DFT results

SnZnNbTi (space group Pmmm, #47) by DFT (r2SCAN) => interband ε2 (0.5 eV) 55, interband ε2 (0.75 eV) 54, interband ε2 (1 eV) 31, interband ε2 (1.25 eV) 24, interband ε2 (1.5 eV) 18, interband ε2 (2 eV) 17
CdIn4P4Se (space group R3m) by DFT (r2SCAN) (remark: signs depend on the cell's orientation) => second-harmonic coefficient (d33) 88.8 pm/V, second-harmonic coefficient (d22) -63.1 pm/V, second-harmonic coefficient (d31) -46.4 pm/V
Cu₂SrSiP (space group I4mm, #107) by DFT (r2SCAN) => permittivity at 633 nm (ε1) 4.6, permittivity at 633 nm (ε2) 15
AlPtTi₂ (space group P4/mmm, #123) by DFT (r2SCAN) => bulk modulus 160 GPa
IrSn2 (space group Fm-3m) by PBEsol+SOC => electron phonon coupling lambda 0.47, three lowest branches share of lambda 52 %, superconducting temperature 0.59 K, superconducting temperature anisotropic 0.61 K, superconducting temperature by McMillan's formula 0.69 K, superconducting temperature by Allen and Dynes formula 0.70 K; vs lab value: superconducting temperature = 0.78 K
Ru4Si3 (space group Pnma), (100) surface, ending in Ru (out of Ru2Si2) over RuSi (out of Ru3Si), 2 Ru (out of Ru3Si), Si, RuSi2 (out of Ru2Si2) and Si by DFT (r2SCAN) => surface energy 2.5 J/m2
Zn₁₁FeSc (space group C2/m, #12) by DFT (r2SCAN) => shear modulus 48.6 GPa, Young's modulus 125 GPa, Poisson ratio 0.29, density 7.19 g/cm³, hydrostatic bulk modulus 98.7 GPa, universal anisotropy index 0.44
RuLaF₆ (space group Fm3̄m, #225) by DFT (r2SCAN) => calculated band gap 0.8 eV
orthorhombic tellurium(VI) fluoride by r²SCAN+rVV10 => field gradient Vzz (Te) 0.35 ×10²¹ V/m², field gradient's asymmetry (Te) 0.11
PtRh (space group P4/mmm, #123) by DFT (r2SCAN) => bulk modulus 279 GPa
ZnHgCdS₃ (space group Imm2, #44) by hybrid DFT (HSE06) => calculated band gap 1.7 eV
AlCu₄S₄ (space group I4̄2m, #121) by DFT (r2SCAN) => permittivity at 633 nm (ε1) 4.5, permittivity at 633 nm (ε2) 0.33
Ba2CuZn2P3 (space group P63/mmc) by DFT (r2SCAN) => quadrupole coupling size (Cu) 69.7 MHz, highest NQR line (Cu) 34.9 MHz, field gradient Vzz (Zn) 0.50 ×10²¹ V/m², field gradient's asymmetry (Zn) 0.00, quadrupole coupling size (Zn) 1.46 MHz, highest NQR line (Zn) 0.439 MHz
FeCuCa₂O₃Se (space group P4/nmm, #129) by DFT (r2SCAN) => mean spins with what they induce (Fe) 4.8 μB
defect chalcopyrite cadmium selenogallate (space group I4̄, #82) by DFT (r2SCAN) => formation energy -0.7 eV/atom
Sn₃InNi₂ (space group P4₂/mcm, #132) by BEEF-vdW (remark: doubtful: it includes the strain energy of another functional's geometry) => formation energy -0.1 eV/atom
Sc3WN5 (space group R-3m) by DFT (r2SCAN) => density 5.96 g/cm³, cohesive energy 6.47 eV/atom
Ba₃Si₆O₁₂N₂ (space group P3̄, #147) by DFT (r2SCAN) => strongest Raman line 278 cm-1, strongest Raman line percent of area 21, strongest Raman line efficiency 29 ×10⁻⁹ per cm per sr, total Raman efficiency 140 ×10⁻⁹ per cm per sr, mean electronic permittivity 2.97
GaPt₃Y₂Ge₄ (space group P4̄m2, #115) by DFT (r2SCAN) => states at the Fermi level per eV per atom of its element (Y 4d) 0.34, states at the Fermi level per eV per atom of its element (Pt 5d) 0.15, states at the Fermi level per eV per atom of its element (Ga 4s) 0.055, states at the Fermi level per eV per atom of its element (Ga 4p) 0.12, states at the Fermi level per eV per atom of its element (Ge 4s) 0.032, states at the Fermi level per eV per atom of its element (Ge 4p) 0.17
Nb₂Ba₄O₉ (space group P3̄m1, #164) by DFT (r2SCAN) => volume 17 Å³/atom
VTiSi₂ (space group P2/m, #10) by LAK (remark: doubtful: it includes the strain energy of another functional's geometry) => formation energy -0.3 eV/atom
GaInBaF₆ (space group P3m1, #156), indium-site tin (Sn(In)) by r²SCAN with HSE06 band edges (remark: further charges may be stable) => zero phonon line (hole capture at charge -1) 2.52 eV, relaxation energy (hole capture at charge -1) 2.11 eV, mean phonon energy (hole capture at charge -1) 27 meV, classical barrier to nonradiative capture (hole capture at charge -1) 0.02 eV
Pu₃TlK₂O₁₂ (space group R3̄m, #166) by r²SCAN shifted to the HSE06 gap => calculated onset above band gap 0.32 eV, onset of direct absorption at 10 per μm 2.58 eV, direct absorption at 589 nm 0.00 per μm, efficiency of an ideal solar cell 0.5 μm thick by direct absorption 12.4 %
Zr₂GaTe₄ (space group P2/m, #10) by r²SCAN+rVV10 => volume 31 Å³/atom